Calculated properties

MgPt (#166) by PET-OMat-S (machine-learned potential) → conventional cell volume (hexagonal axes) 99.26 Å³, number of formula units Z 3
CaAg10Al2 (#69) by DFT (r2SCAN) → conventional cell volume (52 atoms) 955.8 Å³, volume per atom 18.38 Å³
GeSi4C5 (#119) by GFN1-xTB (tight binding) → unit cell volume 229.2 Å³, number of formula units Z 2
Cs3FeCl5 (I4/mcm) by r2SCAN+U+rVV10 → unit-cell volume 1207 Å³, number of atoms in the cell 36
C12H10CuN12 (#2) by r2SCAN+D3(BJ) → conventional cell volume 362.4 Å³, number of atoms in the cell 35
RbKAl2Br8 (Cmmm) by DFT (PBEsol) → unit-cell volume 761.9 Å³, number of atoms in the cell 24
CaAuZn3 (#107) by DFT (r2SCAN) → cell volume V 191.5 Å³, number of atoms in the cell 10
Mg3Cu4Sn (#139) by r2SCAN+SOC → unit cell volume (Z = 2) 247.4 Å³
K2Ba2O3 (#12) by r2SCAN+rVV10 → volume of the conventional unit cell 333.5 Å³, number of formula units Z 2, volume per atom 23.82 Å³
In3GaSb2Bi2 (C2) by DFT (PBEsol) → volume of the conventional unit cell 549.2 Å³, number of formula units Z 2
Fe5Cd (Cmmm) by MACE-MPA-0 (machine-learned potential) → volume of the unit cell 159.1 Å³, number of formula units Z 2
Cd2HgZn3Se6 (P3m1) by DFT (r2SCAN) → unit cell volume (12 atoms) 309.4 Å³